Calculated properties

crystal & symmetry & case & method & remark & result \\
\hline
ScTi4Cu & P4/mmm & - & r2SCAN+SOC & - & calculated energy gap 0.00 eV \\
Ag₂BaGeS₃Se & Cm & valence-band holes & r2SCAN+SOC & The undoped crystal's own electrons and holes change the coefficient by 10 μV/K or more up to 10¹⁸ per cm³ at 900 K, and the second set's often at heavier doping and lower temperature too. Those values hang on the gap, and on giving electrons and holes the same relaxation time. r2SCAN usually makes a gap too narrow. HSE06 gives these bands a gap of 1.44 eV & peak thermoelectric power factor per relaxation time at 300 K for a thermopower magnitude of 100 μV/K or more 3.1 ×10¹⁰ W/(m K² s); peak thermoelectric power factor per relaxation time at 600 K for a thermopower magnitude of 100 μV/K or more 8.5 ×10¹⁰ W/(m K² s); peak thermoelectric power factor per relaxation time at 900 K for a thermopower magnitude of 100 μV/K or more 20 ×10¹⁰ W/(m K² s) \\